Calculated properties

Co2OF3 (Imma) was studied in r2SCAN+U, where its volume equals 11.1 Å³/atom. Sn2Cd4SeTe5 (P3m1) (on the lattice of Sn2Ge4SeTe5) was studied in PBEsol (remark: doubtful), where its density of states within about 0.4 eV of the Fermi level equals 0.265 states/eV per atom. Tl<sub>2</sub>TaBr<sub>2</sub>Cl<sub>4</sub> (C2/m, monoclinic) was studied in r2SCAN+rVV10, where its energy above hull equals 24 meV/atom, its cohesive energy equals 3.69 eV/atom, its density equals 5.91 g/cm³ and its formation energy with spin-orbit coupling equals -1.281 eV/atom. Within r2SCAN, YZnAl (C2/m, monoclinic) is found to have a resistivity times mean free path along worst axis of 21.6 ×10⁻¹⁶ Ω m² and a spin polarisation of current of 23 %. Within r2SCAN, TiNiZn<sub>3</sub> (Pm-3m, cubic) is found to have a unscreened plasma energy of free electrons of 2.84 eV, a lowest plasmon of 13.76 eV, a sunlight absorbed by an opaque piece of 44 %, a daylight through a 10 nm film of 26 % and a mean interband ε2 from 800 to 2500 nm of 45. Within r2SCAN+rVV10, CaCu<sub>2</sub>F<sub>12</sub> (P-4m2, tetragonal) is found to have an electrons per atom (filled shells, Cu 3d) of 8.4, a band centre from the valence band top (filled shells, Cu 3d) of -4.99 eV, an electrons per atom (filled shells, F 2p) of 5.4 and a band centre from the valence band top (filled shells, F 2p) of -1.69 eV. Within r2SCAN, Hf6In2N (P-3m1) is found to have an electrons per atom (filled shells, Hf 5d) of 2.9, a band centre from the Fermi level (filled shells, Hf 5d) of -1.87 eV, an electrons per atom (filled shells, In 5s) of 1.1, a band centre from the Fermi level (filled shells, In 5s) of -6.45 eV, an electrons per atom (filled shells, In 5p) of 2.5 and a band centre from the Fermi level (filled shells, In 5p) of -2.58 eV. C14H18MgO6 (P21/c) was studied in r2SCAN+rVV10, where its gap slope with pressure equals -25.8 meV/GPa, its calculated gap slope with log volume equals 0.28 eV, its calculated least direct gap slope with log volume equals 0.04 eV and its hydrostatic bulk modulus equals 10.9 GPa. Within r2SCAN, Ac<sub>3</sub>Al<sub>5</sub>SnO<sub>14</sub> (P321, trigonal) is found to have an electron mass (in the ab plane) of 0.42 m_e and an electron mass (along c) of 0.39 m_e. Interstitial H in LiCuO (I4/mmm) was studied in DD-RSH-CAM, where its transition level above valence band (0/-1) equals 2.32 eV and its transition level below conduction band (0/-1) equals 0.78 eV. Within r2SCAN, Ir<sub>3</sub>O<sub>5</sub> (Pmn2<sub>1</sub>, orthorhombic) is found to have a density of 12.54 g/cm³, an energy above competing phases of 57 meV/atom, a cohesive energy of 5.28 eV/atom and a states at Fermi level of 0.51 per eV per atom. TaWRu4Rh2 (P4/mmm) was studied in PBEsol, where its elastic constant C33 equals 455.0 GPa, its elastic constant C44 equals 238.3 GPa, its Poisson's ratio (Hill average) equals 0.271, its longitudinal speed of sound in a polycrystal equals 6.141 km/s, its transverse speed of sound in a polycrystal equals 3.443 km/s and its elastic Debye temperature equals 472.4 K.